First-principles data

compound & space group & method & remark & result \\
\hline
monoclinic Sr₂P₂Se₆ & #14 & r2SCAN+rVV10 & - & magnetic moment 0.00 μB per formula unit \\
monoclinic Ti₆NbPt₅ & #10 & r²SCAN & - & total spin moment 0.00 μB/formula unit \\
orthorhombic HfNb₂Cr₂N₅ & #44 & r²SCAN & another spin order may be lower & total magnetic moment 4.20 μB per formula unit \\
hexagonal W₂Te₃Se & #194 & r2SCAN+rVV10 & - & magnetic moment 0.00 μB per formula unit \\
hexagonal CsCdBr₃ & - & r2SCAN+U & - & M_tot per f.u. 0.00 μB \\
tetragonal MnCo₂Al₃ & #123 & vdW-DF-cx & other calculations of this phase find no net moment & magnetic moment per formula unit 1.80 μB \\
orthorhombic YNbN₂ & #62 & r²SCAN & - & magnetic moment 0.00 μB per formula unit \\
orthorhombic MnPtNi₂ & #65 & RPBE & not the ground state & M_tot per f.u. 5.15 μB \\
hexagonal VSe & #194 & DFT-LDA & not the ground state & net moment per formula unit 1.82 μB \\
La4Sb3 & I4/mmm & GGA-PBEsol & - & magnetic moment per formula unit 0.00 μB \\
orthorhombic BePO₂F₃ & #24 & r²SCAN & - & net moment per formula unit 0.00 μB \\
monoclinic MgHfRe₂Fe₂ & #6 & rev-vdW-DF2 & another spin order may be lower & magnetic moment 1.33 μB/formula unit \\
perovskite YTiO3 & Pnma & r²SCAN & - & magnetic moment per formula unit 1.0 μB \\
monoclinic LiLa₂RuO₆ & #12 & PBEsol+SOC & not the ground state & magnetic moment 2.98 μB/formula unit \\
rhombohedral (PCl₄)(SO₃Cl) & #146 & r2SCAN+D4 & - & M_tot 0.00 μB per formula unit \\
rhombohedral Fe₃B₇O₁₃I & #161 & r2SCAN+U & - & magnetic moment 0.00 μB per formula unit \\
(SOCl2)(POCl3) & P21 & r2SCAN+D4 & - & M_tot 0.00 μB per formula unit \\
MnCoPd2Cu8 & I4mm & r²SCAN & another spin order may be lower & magnetic moment 6.16 μB per formula unit \\
monoclinic AlBrCl & #12 & r2SCAN+rVV10 & - & magnetic moment 0.00 μB per formula unit \\
cubic Hf(CN₂)₂ & #224 & r2SCAN+rVV10 & - & magnetic moment 0.00 μB per formula unit \\
hexagonal Pd₂Ge & #189 & r2SCAN+rVV10 & - & magnetic moment 0.00 μB/formula unit \\
trigonal CuGe₃SbTe & #156 & r2SCAN+rVV10 & - & net magnetic moment 0.00 μB per formula unit \\
monoclinic RbCuCl₂ & #15 & r2SCAN+rVV10 & - & total spin moment per formula unit 0.00 μB \\
hexagonal WVS₂Te₂ & #187 & r²SCAN & another spin order may be lower & magnetic moment per formula unit 1.00 μB \\